Simulation summary

BiAsSe3 in R3m was studied in r²SCAN+rVV10, where its unit cell volume (hexagonal axes, 15 atoms) equals 388.3 Å³.

Within r²SCAN+rVV10, InPbSbSe3 in P3m1 is found to have a unit cell volume of 164.9 Å³ and a number of atoms in the cell of 6.

Pt7Sb in Fm-3m was studied in DFT (LDA), where its unit cell volume (32 atoms) equals 494.8 Å³ and its volume per atom equals 15.46 Å³.

TiIn2F6 in C2/m was studied in PET-OMat-S (machine-learned potential), where its unit cell volume (18 atoms) equals 345.4 Å³.

CoCdS2 in R3m was studied in DFT (LDA) (remark: doubtful), where its unit cell volume (hexagonal axes, Z = 3) equals 221.8 Å³.

Within GAM, ZnIn2SiO4 in C2/m is found to have a unit cell volume of 205.2 Å³, a number of atoms in the cell of 16 and a volume per atom of 12.83 Å³.

Ni2ZrYP2 in P63/mmc was studied in DFT (r2SCAN), where its unit cell volume equals 189.0 Å³, its number of atoms in the cell equals 12 and its volume per atom equals 15.75 Å³.

monoclinic InSe in C2/m was studied in DFT (LDA), where its unit cell volume equals 199.6 Å³ and its number of formula units Z equals 4.

Within DFT-PBEsol, ordered Sn0.125Ge0.125Si0.75 in Pm is found to have a unit cell volume (8 atoms) of 174.9 Å³.

Within DFT (r2SCAN), Bi8Nb16Ta28Cs in P4/mmm is found to have a unit cell volume of 1190 Å³ and a number of atoms in the cell of 53.

ω-Fe in P6/mmm was studied in EAM (force field), where its unit cell volume (3 atoms) equals 35.53 Å³.

Mo2Ti in I4/mmm was studied in DFT-PBE, where its unit cell volume equals 95.21 Å³ and its number of formula units Z equals 2.

WK2O4 in C2/m was studied in DFT-PBEsol, where its unit cell volume equals 508.2 Å³ and its number of formula units Z equals 4.

Within DFT (LDA), ZnN2F2 in C2/m is found to have a unit cell volume of 126.1 Å³ and a number of formula units Z of 2.

Within DFT (r2SCAN), Zr2Mg3F14 in C2/m is found to have a unit cell volume (38 atoms) of 663.5 Å³.

NbZrC2 in P63/mmc was studied in DFT (r2SCAN), where its unit cell volume equals 96.56 Å³ and its number of atoms in the cell equals 8.